Calculated properties

When Na2IF (space group No. 123) is calculated with DFT (PBEsol) (remark: doubtful: the cell and its end members may not have kept one structure), the energy of mixing from NaI and NaF in the Fm-3m structure is 327.1 meV/atom.